Task: estimate the r²SCAN result for V3W5Cu2 (space group P21/m, no. 11).
Answer: unit cell volume 1146 Å³ and number of formula units Z 8

Q: What does r²SCAN give for Al7P4Sb3 (space group R3m, no. 160)?
A: The conventional cell volume (hexagonal axes, 42 atoms) is 1013 Å³ and the volume per atom is 24.12 Å³.

Task: estimate the revPBE result for δ-YH2 (space group Fm-3m).
Answer: volume of the conventional unit cell 143.5 Å³ and number of atoms in the cell 12

Task: estimate the r²SCAN result for Ba3YSb2O9 (space group P-3m1, no. 164).
Answer: cell volume V 452.7 Å³ and number of atoms in the cell 30